In₄PSb₂As (Pm) by GGA-PBE → conventional cell volume 258.4 Å³, number of atoms in the cell 8
CdHgZnS₃ (Imm2) by r²SCAN → unit cell volume 281.9 Å³, number of atoms in the cell 12
Cd2Mg6Hg2S8TeSe (Pm) by GGA-PBEsol → volume of the unit cell 495.7 Å³, number of formula units Z 1, volume per atom 24.78 Å³
Co₂AlO₄ (Imma) by r²SCAN+U → unit cell volume 265.2 Å³, number of formula units Z 4
GaAlSb₂ (P4̄m2) by r²SCAN+rVV10 → cell volume V 230.6 Å³, number of formula units Z 2, volume per atom 28.82 Å³
KC (I4₁/acd) by PBEsol+D3(BJ) → unit-cell volume (Z = 16) 773.1 Å³
MnRu₃ (Pmmn) by SevenNet-0 (machine-learned potential) → unit-cell volume (8 atoms) 107.1 Å³
FeCoPt₂ (Pmm2) by PET-OMat-S (machine-learned potential) → volume of the conventional unit cell (Z = 2) 106.8 Å³
CrB-type nickel monoboride by LDA → unit cell volume (8 atoms) 61.06 Å³
BaPbCr₂O₅ (P2) by r²SCAN+U → conventional cell volume 1091 Å³, number of formula units Z 8
Zr5Ge4 (Cmce) by r²SCAN → unit cell volume (Z = 4) 710.6 Å³
fluorite titanium(IV) oxide by GGA-PBE → unit cell volume (12 atoms) 113.0 Å³
Ti₈MoWIr₆ (I4/mmm) by vdW-DF3-opt1 → unit cell volume 476.4 Å³, number of formula units Z 2
TaSe (R-3m) by vdW-DF-cx → unit-cell volume (hexagonal axes) 245.6 Å³, number of atoms in the cell 12
CuFeAlO4 (P4122) by r²SCAN+U → unit-cell volume 278.9 Å³, number of atoms in the cell 28, volume per atom 9.960 Å³
ZrFeNiSi₂ (I4̄m2) by r²SCAN → unit cell volume 134.8 Å³, number of atoms in the cell 10